DFT results

Compound; Space group; Functional; Result
Mg2Rh2Ga3; C2/m; r2SCAN; ρλ figure of merit along the worst transport axis 25.7 ×10⁻¹⁶ Ω m²
GaIrSr3; Pmmn, no. 59; r2SCAN; ρλ figure of merit along the worst transport axis 71.7 ×10⁻¹⁶ Ω m²
PtFe3P4; Pm, no. 6; r2SCAN; "ρλ figure of merit along the worst transport axis 59.2 ×10⁻¹⁶ Ω m²; transport spin polarisation 33 %"
In5Mg; P-6m2, no. 187; r2SCAN; ρλ figure of merit along the worst transport axis 9.63 ×10⁻¹⁶ Ω m²